DFT results

* RaLa2Mn2O7 in I4/mmm: r²SCAN+U energy above the convex hull 8 meV/atom, density of states at the Fermi level 0.08 per eV per atom, Sommerfeld parameter γ from the bare DOS at EF 2.3 mJ/(mol K²), mass per unit volume 7.34 g/cm^3, DFT+SOC formation energy -2.971 eV/atom
* GaCuNiBa in #160: r2SCAN meta-GGA energy above the convex hull 11 meV/atom, cohesive energy 3.63 eV/atom, density of states at the Fermi level 0.71 per eV per atom, Sommerfeld parameter γ from the bare DOS at EF 6.68 mJ/(mol K²), mass per unit volume 6.32 g/cm^3
* PdY₂Ca in #123: r2SCAN meta-GGA energy above the convex hull 96 meV/atom, cohesive energy 3.98 eV/atom, density of states at the Fermi level 0.89 per eV per atom, Sommerfeld parameter γ from the bare DOS at EF 8.40 mJ/(mol K²), mass per unit volume 4.54 g/cm^3
* RhRuTaSc in #216: r2SCAN meta-GGA energy above the convex hull 103 meV/atom, cohesive energy 6.58 eV/atom, density of states at the Fermi level 0.77 per eV per atom, Sommerfeld parameter γ from the bare DOS at EF 7.20 mJ/(mol K²), mass per unit volume 11.15 g/cm^3, DFT+SOC formation energy -0.653 eV/atom
* Sn₄AgRh₃Ba₂ in #115: r2SCAN meta-GGA energy above the convex hull 58 meV/atom, cohesive energy 4.18 eV/atom, density of states at the Fermi level 0.64 per eV per atom, Sommerfeld parameter γ from the bare DOS at EF 15.0 mJ/(mol K²), mass per unit volume 8.03 g/cm^3, DFT+SOC formation energy -0.551 eV/atom
* TcYb₂H₆ in #225: r2SCAN meta-GGA energy above the convex hull 0.0 meV/atom, cohesive energy 3.35 eV/atom, density of states at the Fermi level 1.20 per eV per atom, Sommerfeld parameter γ from the bare DOS at EF 25.38 mJ/(mol K²), mass per unit volume 8.39 g/cm^3, DFT+SOC formation energy -0.667 eV/atom
* Mn₅Ge₃ in #140: r2SCAN meta-GGA energy above the convex hull 22 meV/atom, cohesive energy 3.64 eV/atom, density of states at the Fermi level 0.42 per eV per atom, Sommerfeld parameter γ from the bare DOS at EF 8.00 mJ/(mol K²), mass per unit volume 6.96 g/cm^3
* Ta2W in C2/m: r2SCAN meta-GGA energy above the convex hull 18 meV/atom, cohesive energy 8.02 eV/atom, density of states at the Fermi level 0.90 per eV per atom, Sommerfeld parameter γ from the bare DOS at EF 6.33 mJ/(mol K²), mass per unit volume 17.53 g/cm^3, DFT+SOC formation energy -0.059 eV/atom
* Sc₆SbP₂Se₃ in #12: r2SCAN meta-GGA energy above the convex hull 39 meV/atom, cohesive energy 5.12 eV/atom, density of states at the Fermi level 0.37 per eV per atom, Sommerfeld parameter γ from the bare DOS at EF 10.4 mJ/(mol K²), mass per unit volume 4.60 g/cm^3, DFT+SOC formation energy -1.699 eV/atom
* Pt₉RhHf₂ in #123: r2SCAN meta-GGA energy above the convex hull 43 meV/atom, cohesive energy 6.52 eV/atom, density of states at the Fermi level 0.70 per eV per atom, Sommerfeld parameter γ from the bare DOS at EF 19.8 mJ/(mol K²), mass per unit volume 19.46 g/cm^3, DFT+SOC formation energy -0.726 eV/atom
* ordered LaGa₁.₅Al₂.₅ in #72: r2SCAN meta-GGA energy above the convex hull 25 meV/atom, cohesive energy 3.92 eV/atom, density of states at the Fermi level 0.52 per eV per atom, Sommerfeld parameter γ from the bare DOS at EF 6.05 mJ/(mol K²), mass per unit volume 5.00 g/cm^3
* Pd₅ULi₂ in #139: r2SCAN meta-GGA energy above the convex hull 0.0 meV/atom, cohesive energy 4.18 eV/atom, density of states at the Fermi level 0.38 per eV per atom, Sommerfeld parameter γ from the bare DOS at EF 7.20 mJ/(mol K²), mass per unit volume 10.63 g/cm^3, DFT+SOC formation energy -0.552 eV/atom
* Hf₂Se₃ in #9: r2SCAN meta-GGA energy above the convex hull 18 meV/atom, cohesive energy 5.51 eV/atom, density of states at the Fermi level 0.44 per eV per atom, Sommerfeld parameter γ from the bare DOS at EF 5.15 mJ/(mol K²), mass per unit volume 8.73 g/cm^3, DFT+SOC formation energy -1.443 eV/atom
* Cr₅Te₄Se₄ in #12: r2SCAN meta-GGA energy above the convex hull 31 meV/atom, cohesive energy 3.42 eV/atom, density of states at the Fermi level 0.26 per eV per atom, Sommerfeld parameter γ from the bare DOS at EF 8.1 mJ/(mol K²), mass per unit volume 6.06 g/cm^3, DFT+SOC formation energy -0.602 eV/atom
* AuNi₈Zr₃ in #156: r2SCAN meta-GGA energy above the convex hull 31 meV/atom, cohesive energy 5.24 eV/atom, density of states at the Fermi level 0.72 per eV per atom, Sommerfeld parameter γ from the bare DOS at EF 20.4 mJ/(mol K²), mass per unit volume 9.69 g/cm^3, DFT+SOC formation energy -0.435 eV/atom
* Pd₆MnTa in #123: r2SCAN meta-GGA energy above the convex hull 0.0 meV/atom, cohesive energy 4.95 eV/atom, density of states at the Fermi level 0.25 per eV per atom, Sommerfeld parameter γ from the bare DOS at EF 4.64 mJ/(mol K²), mass per unit volume 12.05 g/cm^3, DFT+SOC formation energy -0.480 eV/atom